## monoclinic Gd2O3
DFT (r2SCAN) results
cell volume V: 433.8 Å³
number of formula units Z: 6
volume per atom: 14.46 Å³

## CrB-type NiB
MACE-MPA-0 (machine-learned potential) results
volume of the conventional unit cell: 63.52 Å³
number of formula units Z: 4

## Cs2RbPb3I9 [P-3m1]
PET-OMAD-S (machine-learned potential) results
unit cell volume (Z = 1): 732.7 Å³

## K2Y2S3O [Pm]
DFT-PBEsol results
conventional cell volume (8 atoms): 186.5 Å³